Computed values

half-Heusler ScRhTe, n-type carriers
functional: r²SCAN with spin–orbit coupling
remark: The undoped crystal's own electrons and holes change the coefficient by 10 μV/K or more up to 10¹⁹ per cm³ at 900 K, and the second set's often at heavier doping and lower temperature too. Those values hang on the gap, and on giving electrons and holes the same relaxation time. r2SCAN usually makes a gap too narrow. HSE06 gives these bands a gap of 0.91 eV
Seebeck coefficient α for a doping density of 1e+18/cm³ at 300 K: -604 μV/K
Seebeck coefficient α for a doping density of 1e+19/cm³ at 300 K: -406 μV/K
Seebeck coefficient α for a doping density of 1e+20/cm³ at 300 K: -210 μV/K
Seebeck coefficient α for a doping density of 1e+21/cm³ at 300 K: -68 μV/K

thorium nitride iodide (P4/nmm, #129), hole carriers
functional: r²SCAN with spin–orbit coupling
Seebeck coefficient α for a doping density of 1e+18/cm³ at 300 K: 431 μV/K
Seebeck coefficient α for a doping density of 1e+19/cm³ at 300 K: 240 μV/K
Seebeck coefficient α for a doping density of 1e+20/cm³ at 300 K: 98 μV/K
Seebeck coefficient α for a doping density of 1e+21/cm³ at 300 K: 103 μV/K